Calculations on Mg₇CuO₈ [P4/mmm, no. 123] with PBEsol yield an elastic constant C13 of 106.2 GPa, an elastic constant C33 of 277.2 GPa, an elastic constant C44 of 130.2 GPa, a largest spin moment on one atom of 0.327 μB, a Poisson's ratio (Hill average) of 0.218 and a longitudinal speed of sound in a polycrystal of 8.816 km/s.
Calculations on Sc₃Ru₂In₃ [P6̄2m, no. 189] with r2SCAN yield a permittivity at 633 nm (ε1) of -5.8 and a permittivity at 633 nm (ε2) of 16.
With r2SCAN, we obtain for MnPdCuGe₂ [I4̄m2, no. 119] a density of 7.680 g/cm³, a mean distance to the nearest neighbour of 2.519 Å, a lattice constant a of 3.800 Å, a lattice constant c of 11.09 Å and a mean distance from the Mn site to its 16 nearest neighbours of 3.146 Å.
With r2SCAN+rVV10, we obtain for KUH2Br8 [P-1] an energy of formation of -1.14 eV per atom.
With r2SCAN, we obtain for Zn4P6N12Se [I-43m] an elastic constant (C11) of 254 GPa, an elastic constant (C12) of 121 GPa and an elastic constant (C44) of 102 GPa.
Calculations on SrPd₂Ga [Pmmn, no. 59] with r2SCAN yield a density of states within about 0.4 eV of the Fermi level of 0.326 states/eV per atom.
With r2SCAN+U+rVV10, we obtain for RbPbCrCl6 [P312] an energy above hull of 75 meV/atom, a density of 3.31 g/cm³ and a formation energy with spin-orbit coupling of -1.522 eV/atom.
With HSE06, we obtain for Y₂ScInN₄ [Pmm2, no. 25] (uniaxial strain ε = -3.6% along [001]) a calculated band gap of 1.73 eV.